Sc6NiPd2Zn3 (space group Cmmm) by PET-OMat-S (machine-learned potential) -> Voigt–Reuss–Hill shear modulus 40.35 GPa, Hill Young's modulus EH 104.7 GPa, highest phonon frequency at q = 0 for the cell used in the calculation 252.9 1/cm, enthalpy of mixing ΔH_mix from the P4/mmm end members Sc2NiZn and Sc2PdZn 5.274 meV per atom, polycrystalline Poisson's ratio ν (Hill average) 0.298, aggregate compressional wave velocity VP 4.989 km s⁻¹
Zr3Mn3Co3SiGe2 (space group Imm2) by PBEsol -> Voigt–Reuss–Hill shear modulus 93.39 GPa, Hill Young's modulus EH 243.0 GPa, highest phonon frequency at q = 0 for the cell used in the calculation 318.6 1/cm, enthalpy of mixing ΔH_mix from the F-43m end members ZrMnCoGe and ZrMnCoSi -0.438 meV per atom, polycrystalline Poisson's ratio ν (Hill average) 0.301, aggregate compressional wave velocity VP 6.274 km s⁻¹
Sr2AsBr (space group R-3m) by PET-OMAD-S (machine-learned potential) -> Voigt–Reuss–Hill shear modulus 17.86 GPa, Hill Young's modulus EH 44.27 GPa, elastic tensor component C11 59.02 GPa, elastic tensor component C12 16.84 GPa, elastic tensor component C13 17.02 GPa, elastic tensor component C33 39.56 GPa
NbZr2TiN4 (space group Pmm2) by PET-OMat-S (machine-learned potential) -> Voigt–Reuss–Hill shear modulus 116.8 GPa, Hill Young's modulus EH 303.2 GPa, polycrystalline Poisson's ratio ν (Hill average) 0.298, aggregate compressional wave velocity VP 7.625 km s⁻¹, S-wave velocity of the polycrystalline material 4.089 km s⁻¹, Debye characteristic temperature from elastic data 606.4 K